Simulation summary

[r²SCAN] KTb(SeO4)2 in P-3: cell volume V (Z = 1) = 204.0 Å³
[HSE06] LiAg2SO4F in P-42m: cell volume V = 118.9 Å³, number of formula units Z = 1
[r²SCAN] LaNiGa in P21/c, no. 14: cell volume V = 249.1 Å³, number of atoms in the cell = 12
[PBEsol] B2AlAsSb2 in P3m1: cell volume V (6 atoms) = 117.4 Å³
[r²SCAN+U] Sm2MnMoO6 in P21/c, no. 14: cell volume V = 252.2 Å³, number of atoms in the cell = 20
[r²SCAN] Hf2Nb2N3 in I4/mmm, no. 139: cell volume V (14 atoms) = 175.6 Å³
[r²SCAN] Sc2W in P4/nmm, no. 129: cell volume V (Z = 16) = 1052 Å³
[LDA] PdP2 in Pa-3, no. 205: cell volume V = 181.6 Å³, number of atoms in the cell = 12, volume per atom = 15.13 Å³
[r²SCAN] Hf6TcH in I-4m2, no. 119: cell volume V = 300.3 Å³, number of atoms in the cell = 16
[PET-OMAD-S (machine-learned potential)] NbMo3 in P4/mmm, no. 123: cell volume V = 63.25 Å³, number of atoms in the cell = 4, volume per atom = 15.81 Å³
[r²SCAN] CaMgHg2Zn3S7 in Cm, no. 8: cell volume V = 648.0 Å³, number of formula units Z = 2
[TPSS] HfNb in P21/m: cell volume V = 78.97 Å³, number of atoms in the cell = 4
[PBEsol] CdMg7S6Se2 in P3m1: cell volume V (16 atoms) = 378.9 Å³
[r²SCAN+D3(BJ)-ATM] Ba4Cu in Pm-3m: cell volume V = 271.7 Å³, number of formula units Z = 1
[r²SCAN] cubic ZrO2 in Fm-3m: cell volume V (Z = 4) = 132.0 Å³
[r²SCAN+D4+SOC] Fr2ZnF4 in I4/mmm, no. 139: cell volume V (14 atoms) = 276.1 Å³
[HSE06] PtZnSi4N4 in P42/mcm, no. 132: cell volume V (Z = 2) = 590.1 Å³
[revM06] MgHgTe2 in R3m, no. 160: cell volume V (hexagonal axes) = 410.1 Å³, number of formula units Z = 3, volume per atom = 34.17 Å³
[r²SCAN] PtIrGeSi3 in Cm, no. 8: cell volume V (12 atoms) = 192.9 Å³
[HSE06] MnCo2Pt9 in P4/mmm, no. 123: cell volume V (12 atoms) = 177.2 Å³
[r²SCAN+U] GaVO4 in I41md: cell volume V (24 atoms) = 235.9 Å³
[r²SCAN+rVV10] HfPtS2Se2 in P2/m: cell volume V = 134.4 Å³, number of formula units Z = 1
[PET-MAD-S 1.6 (machine-learned potential)] YPdIn in P-62m: cell volume V (Z = 3) = 196.0 Å³
[r²SCAN] Pb4STe3 in R-3m, no. 166: cell volume V (hexagonal axes) = 1567 Å³, number of formula units Z = 6
[PBEsol] NaLi2S9 in Imm2, no. 44: cell volume V = 474.3 Å³, number of atoms in the cell = 24
[r²SCAN] In5GaP3As3 in Cm: cell volume V = 626.0 Å³, number of formula units Z = 2
[r²SCAN] Sc3Pt4Zn in P4/mmm, no. 123: cell volume V = 134.2 Å³, number of formula units Z = 1, volume per atom = 16.77 Å³
[PBE] double perovskite Sr2InNbO6 in P21/c, no. 14: cell volume V (20 atoms) = 275.4 Å³
[r²SCAN] LaYO3 in P21/m, no. 11: cell volume V = 187.1 Å³, number of atoms in the cell = 10, volume per atom = 18.71 Å³
[PET-MAD-S 1.6 (machine-learned potential)] PdPtBr6 in R-3, no. 148: cell volume V (hexagonal axes, Z = 3) = 612.5 Å³, volume per atom = 25.52 Å³
[PBEsol] Sc2AlO in P63/mmc, no. 194: cell volume V = 122.7 Å³, number of atoms in the cell = 8
[rVV10] Sn2S3Te in P3m1, no. 156: cell volume V = 155.3 Å³, number of formula units Z = 1